Simulation summary

Task: estimate the r²SCAN result for B1 C1 F6 K1 in P21/c.
Answer: E_form -2.51 eV/atom

Q: What does r²SCAN give for niobium subnitride in P-3m1 (no spin)?
A: The E_form is -0.92 eV/atom.
In the lab, Nb2N (Co2N type) shows a formation enthalpy of -59.4 kcal/mol (298 K).

Q: What does r²SCAN give for PrHo3S6 in P21/m?
A: The E_form is -2.42 eV/atom.

Task: estimate the r²SCAN result for Hf2C in P-3m1.
Answer: E_form -0.73 eV/atom

Q: What does optB88-vdW give for zinc-blende gallium(III) phosphide?
A: The E_form is -0.43 eV/atom.
Experimentally, GaP (F-43m) has a formation enthalpy of -100.4 kJ/mol, or -0.5203 eV/atom (zincblende, 298.15 K).

Q: What does r²SCAN give for Al2 As2 In1 N1 in Cm?
A: The E_form is -0.53 eV/atom.

Q: What does r²SCAN give for Ag6 S2 Se1 in C2/m?
A: The E_form is -0.04 eV/atom.

Q: What does r²SCAN+rVV10 give for As1 Ge1 Sb1 Te1 in R3m?
A: The E_form is -0.02 eV/atom.

Q: What does r²SCAN+U give for Mg1 Mn2 O6 Sn1 in R3?
A: The E_form is -2.17 eV/atom.

Task: estimate the r²SCAN result for stannite Cu2HgGeTe4 in I-42m.
Answer: E_form -0.15 eV/atom

Task: estimate the r²SCAN result for O6 Pb3 Rb2 in C2/m.
Answer: E_form -1.21 eV/atom

Q: What does HSE06 give for MgZnC in P4/mmm (4 + 4 superlattice)?
A: The E_form is 0.44 eV/atom.

Task: estimate the r²SCAN+rVV10 result for Cl6 Cs1 Hg1 Pa1 in P-31c.
Answer: E_form -1.96 eV/atom

Q: What does r²SCAN give for Ba3 Ga2 Zn2 in C2/m?
A: The E_form is -0.32 eV/atom.

Q: What does r²SCAN+rVV10 give for Au4 Fr1 P2 Rb1 in I-4m2?
A: The E_form is -0.40 eV/atom.

Task: estimate the PBEsol result for Ag4 Pt5 Ti3 in Cm.
Answer: E_form -0.34 eV/atom